r2SCAN+rVV10 run on (0001) Pb₂AsI surface (space group R3̄m, #166) finished: surface energy = 0.35 J/m²
r2SCANh run on SnTa2O6 (space group C2/c) finished: energy of formation = -2.75 eV per atom
r2SCAN+rVV10 run on Hg₃SiS₂F₆ (space group P3̄m1, #164) (remark: elastically unstable) finished: elastic constant (C11) = 96.4 GPa, elastic constant (C12) = 54.2 GPa, elastic constant (C13) = 15.3 GPa, elastic constant (C33) = 35.0 GPa, elastic constant (C44) = -5.4 GPa, elastic constant (C14) = 4.0 GPa
r2SCAN+U run on (011̄2) rhombohedral iron trifluoride surface (remark: may be polar) finished: surface energy = 1.34 J/m²
r2SCAN+U+rVV10 run on CsMnRhCl₆ (space group P312, #149) finished: Curie Weiss temperature = 0.35 K
r2SCAN+U run on Rb₂Ni₂PoO₆ (space group C2/m, #12) finished: energy of formation = -1.29 eV per atom
HSE06 run on K2LuIrO6 (space group Fm-3m) finished: theoretical band gap = 0.00 eV
r2SCAN+rVV10 run on P63/mmc La(0001) on Im-3m Fe(110), fit 2 finished: work of separation = 3.12 J/m², shortest distance across = 2.66 Å, contact potential = -1.67 eV
r²SCAN run on (100) NaTl-type LiZn surface (space group Fd3̄m, #227), LiZn-terminated, with LiZn beneath finished: outer atoms move out from slab middle (Li) = 0.30 Å, outer atoms move out from slab middle (Zn) = -0.16 Å
r²SCAN run on VMoP₂ (space group Imm2, #44) finished: volume = 13.8 Å³ per atom
r2SCAN+rVV10 run on CaB₂O(OH)₆·2H₂O (space group P1̄, #2) finished: nearest neighbours (H–O) = 0.97 Å, nearest neighbours (B–O) = 1.44 Å, nearest neighbours (Ca–O) = 2.34 Å
SOGGA run on BaSr₂GaO (space group P4/mmm, #123) finished: lowest optical phonon at the zone centre (negative if imaginary) = 54.88 cm⁻¹